Calculated properties

formula; space group; method; Ti 3d electron count per atom (filled states); DOS-weighted average of E − EF over occupied Ti 3d states [eV]; Te 5s electron count per atom (filled states); DOS-weighted average of E − EF over occupied Te 5s states [eV]; Te 5p electron count per atom (filled states); DOS-weighted average of E − EF over occupied Te 5p states [eV]
Ti2Te3; P21/m, no. 11; r2SCAN+rVV10; 2.9; -2.01; 1.8; -11.54; 4.5; -3.19